monoclinic SbSeZr [C2/m], Pb atom occupying a Sb lattice site, 1/10 substitution by DFT-HSE06 -> electronic density of states near the Fermi level (within about 0.4 eV) 0.157 states/eV per atom
tetragonal ZnAs₂ (zinc arsenide) [I4₁22] by DFT-r2SCAN -> ΔHf -0.14 eV atom⁻¹; vs observed: ZnAs2 (P21/c): formation enthalpy = -7.6 kcal/mol (298 K)
tetragonal ordered CdSn₀.₅Si₀.₅As₂ [I4̄], holes by HSE06 with spin–orbit coupling -> thermoelectric power at 900 K and a carrier density of 1e+18 cm⁻³ 628 uV/K, thermoelectric power at 900 K and a carrier density of 1e+19 cm⁻³ 459 uV/K, thermoelectric power at 900 K and a carrier density of 1e+20 cm⁻³ 270 uV/K, thermoelectric power at 900 K and a carrier density of 1e+21 cm⁻³ 118 uV/K
C in place of Si at the interface of CoSi2(111) on Si(111), type B, 1.95×10¹⁴ per cm² by DFT-r2SCAN (remark: another sort of site lies lower; a nearly equal site gives another shift; the contact is strongly strained; a lone dopant may differ; an idealized interface; this method failed its lab check) -> energy on the substitutional site in the interior of Si relative to the main interface site -0.03 eV, energy change on moving the solute from the main interface site to a substitutional site in the 6th Si atomic layer -0.03 eV, substitutional impurity energy in the third atomic plane of silicon, referenced to the principal interface site 0.00 eV, energy difference ΔE (substitutional site in the 2nd Si atomic plane minus main interfacial site) 0.01 eV, energy with respect to the main interfacial site when replacing Si in the first atomic layer of silicon 0.73 eV, dopant energy on the Co sublattice deep inside CoSi₂, relative to the primary interface site 0.52 eV
orthorhombic SrSc₂S₄ (strontium scandium sulfide) [Pnma] by r2SCAN shifted to the HSE06 gap -> calculated absorption onset relative to the band gap 0.58 eV, photon energy at which the direct absorption coefficient reaches 10 μm⁻¹ 3.43 eV, coefficient of direct absorption for 589 nm light 0.00 per μm, ideal solar cell efficiency η (thickness L = 0.5 μm, direct absorption) 5.6 %
glassy SiO₂-Al₂O₃ (molar ratio 91.3:8.7) by a learned potential -> mass density ρm 2.221 g/cm^3, number density 66.622 atoms/nm³, mean coordination of the cations 4.008
monoclinic FO₂Ta [Cc] by DFT-r2SCAN -> average atomic basin volume of tantalum from Bader analysis 9.2 Å^3, average atomic basin volume of oxygen from Bader analysis 16.3 Å^3, average atomic basin volume of fluorine from Bader analysis 15.0 Å^3
TiFeSn [Pnma] by DFT-r2SCAN -> resistivity × MFP, worst axis 41.2 ×10⁻¹⁶ Ω m²
monoclinic LaAc₂ThBi₄ intermetallic [P2/m] by r2SCAN+rVV10 -> Th quadrupolar coupling magnitude 143 MHz, highest zero-field quadrupole resonance frequency of the Th nuclei 42.5 MHz
trigonal CsYVBr₆ (cesium yttrium vanadium bromide) [P312] by r2SCAN+U+rVV10 -> Br quadrupolar coupling magnitude 87.4 MHz, highest zero-field quadrupole resonance frequency of the Br nuclei 45.3 MHz
V2MoCo [Fm-3m], Nb substituting for V, 1 in 16 by DFT-PBEsol -> unit cell dimension a 5.908 Å, mean distance between the dopant and its 8 nearest neighbours 2.602 Å, atomic volume change ΔΩ/Ω0 1.288 %
tetragonal IS₈Ta₂ [I422] by r2SCAN+rVV10 -> average atomic basin volume of tantalum from Bader analysis 11.8 Å^3, average atomic basin volume of sulfur from Bader analysis 23.8 Å^3, average atomic basin volume of iodine from Bader analysis 42.1 Å^3
rhombohedral CuSnBi intermetallic [R3̄m] by r2SCAN+D3(BJ) -> ΔHf 0.13 eV atom⁻¹
orthorhombic InNbO₈Te₂ [Pca2₁] by DFT-r2SCAN -> electron effective mass for density of states calculations 2.0 m_0, effective density of states at the conduction band edge at room temperature 7.4e+19 cm⁻³, energy difference between the first and second conduction bands 0.04 eV, effective mass (holes) 2.1 m_0, effective hole mass for density of states calculations 2.8 m_0, effective density of states for holes at room temperature 1.2e+20 cm⁻³
CaMo2O5 [Pmmn] by BEEF-vdW -> electronic density of states near the Fermi level (within about 0.4 eV) 0.434 states/eV per atom
hexagonal La₂O₃, H in an interstitial position complexed with a N atom occupying an O lattice site by DFT-r2SCAN (remark: the host may rearrange around N_O–H_i(+2)) -> transition level ε(2+/0) measured from the VBM 0.73 eV
rhombohedral ordered PbZr₀.₅Ti₀.₅O₃ [R3m], Co atom occupying a Ti lattice site by r2SCAN with HSE06 band edges (remark: further charges may be stable) -> E_ZPL (electron capture, initial charge 0) 3.01 eV, E_rel (e⁻ capture at q = 0) 0.63 eV, ⟨ħω⟩ (e⁻ capture, initial q = 0) 66 meV, photoluminescence peak energy for radiative recombination of a conduction-band electron with the defect in charge state 0 2.37 eV, free-to-bound emission linewidth at room temperature (electron capture in charge state 0) 0.52 eV
orthorhombic Zn₃MnO₄ (zinc manganese oxide) [Pmn2₁] by r2SCAN+U -> stiffness coefficient c44 33.7 GPa, stiffness coefficient c55 33.8 GPa, stiffness coefficient c66 34.7 GPa
hexagonal ordered Ba₀.₅Sr₀.₅Ni₂Sn [P6̄m2] by DFT-r2SCAN -> average atomic basin volume of barium from Bader analysis 29.5 Å^3, average atomic basin volume of strontium from Bader analysis 21.0 Å^3, average atomic basin volume of nickel from Bader analysis 18.5 Å^3, average atomic basin volume of tin from Bader analysis 27.3 Å^3
orthorhombic Cl₂Ni₂O [Fddd], in the unit cell of Cu₂OCl₂ by DFT-PBEsol -> mean nearest-neighbour distance 2.039 Å, avg. NN distance at the Ni site (2 neighbors) 1.952 Å
Ga₀.₂₄₆In₀.₇₅₄P [F4̄3m], random alloy by r2SCAN+rVV10 -> E_mix 15.0 meV per atom, solid-solution interaction parameter W 0.161 eV per shared site, D_calc 4.65 g/cm^3, excess volume relative to Vegard's law -0.1 %
KCuPO4 [Cmce], at 600 K by DFT-r2SCAN -> κ_lat 1.2 W/mK, lattice thermal conductivity κl in the absence of isotopic disorder 1.2 W/mK, κph with boundary scattering for 100 nm grains 1.1 W/mK, lattice heat diffusivity 0.48 mm²/s, constant-volume volumetric heat capacity ρc_v 2.53 MJ/(m³ K), heat-capacity-weighted anharmonic linewidth (% of frequency) 7.8
Ba2LuTaS6 [P21/c], (001) surface by DFT-r2SCAN (remark: may be polar) -> surface energy 0.58 J/m^2
rock-salt BrNa [Fm3̄m] by r2SCAN+rVV10 -> D_calc 3.33 g/cm^3, cohesion energy 3.11 eV atom⁻¹; vs observed: density = 3.21 g/cm³ (NaCl type), cohesive energy = 2.95 eV per atom